Calculated properties

elpasolite-type K₂NaGaF₆
functional: DFT-HSE06
cell volume V (40 atoms): 571.6 Å³
volume per atom: 14.29 Å³

YFeIr (Imma, #74)
functional: DFT-r2SCAN
cell volume V: 207.8 Å³
number of formula units Z: 4